monoclinic lithium metatitanate
functional: r²SCAN
cell volume V (48 atoms): 421.9 Å³
volume per atom: 8.790 Å³

Al<sub>6</sub>Ni<sub>5</sub> (Immm)
functional: PET-OMat-S (machine-learned potential)
cell volume V: 281.5 Å³
number of formula units Z: 2

TaSi<sub>5</sub>C<sub>5</sub>Sn (P3)
functional: PET-OMat-S (machine-learned potential)
cell volume V (Z = 1): 148.5 Å³

ordered Cd<sub>0.125</sub>Zn<sub>0.875</sub>O (P3m1)
functional: r²SCAN
cell volume V: 196.8 Å³
number of atoms in the cell: 16
volume per atom: 12.30 Å³

ordered CdPtSi<sub>0.75</sub>Ge<sub>0.25</sub> (Pm)
functional: r²SCAN
cell volume V: 206.2 Å³
number of atoms in the cell: 12

Mo2CdAs2 (R-3)
functional: r²SCAN+rVV10
cell volume V (hexagonal axes): 915.8 Å³
number of formula units Z: 9
volume per atom: 20.35 Å³

CSi<sub>11</sub> (P3m1)
functional: LDA
cell volume V (Z = 1): 215.4 Å³

IrRu (R-3m)
functional: r²SCAN
cell volume V (hexagonal axes, 6 atoms): 83.14 Å³

ordered ZnSe<sub>0.5</sub>Te<sub>0.25</sub>S<sub>0.25</sub> (Pmm2)
functional: PBEsol
cell volume V (8 atoms): 182.7 Å³

RhRu<sub>5</sub>Ta<sub>6</sub> (C2/m)
functional: PBEsol
cell volume V: 372.1 Å³
number of formula units Z: 2

U<sub>5</sub>Si<sub>4</sub> (P6/mmm)
functional: r²SCAN
cell volume V: 388.8 Å³
number of formula units Z: 2

GaInPSb (P3m1)
functional: PBEsol
cell volume V: 107.5 Å³
number of formula units Z: 1
volume per atom: 26.88 Å³

GaHgO<sub>2</sub> (P4mm)
functional: PBE+D3(BJ)
cell volume V: 59.25 Å³
number of formula units Z: 1

strontium nitride fluoride (R-3m)
functional: r²SCAN+rVV10
cell volume V (hexagonal axes, 12 atoms): 222.4 Å³

platinum digermanide (Fm-3m)
functional: r²SCAN
cell volume V: 217.4 Å³
number of atoms in the cell: 12
volume per atom: 18.12 Å³

In<sub>3</sub>Ga<sub>2</sub>ScN<sub>6</sub> (C2/m)
functional: r²SCAN
cell volume V: 274.1 Å³
number of atoms in the cell: 24

Te<sub>4</sub>As<sub>3</sub>PSe<sub>2</sub> (Cm)
functional: rVV10
cell volume V: 551.6 Å³
number of formula units Z: 2

Hf<sub>2</sub>AgNa<sub>3</sub>Se<sub>6</sub> (C2/m)
functional: r²SCAN
cell volume V: 561.4 Å³
number of formula units Z: 2

RhZr<sub>2</sub> (I4/mcm)
functional: PBEsol
cell volume V (12 atoms): 230.5 Å³
volume per atom: 19.21 Å³

In2AsSe (R-3m)
functional: r²SCAN
cell volume V (hexagonal axes, Z = 3): 285.1 Å³
volume per atom: 23.76 Å³

SnInAgS<sub>4</sub> (Imma)
functional: r²SCAN+rVV10
cell volume V (28 atoms): 625.2 Å³

GaYTe<sub>3</sub> (Cmc2<sub>1</sub>)
functional: PET-OMat-S+D3(BJ) (machine-learned potential)
cell volume V: 659.2 Å³
number of atoms in the cell: 20
volume per atom: 32.96 Å³

ZrPtGe2 (P4/nmm)
functional: PBEsol
cell volume V (Z = 2): 135.7 Å³

MnNa<sub>4</sub>Cl<sub>6</sub>F (I-4m2)
functional: r²SCAN+U+rVV10
cell volume V: 582.5 Å³
number of formula units Z: 2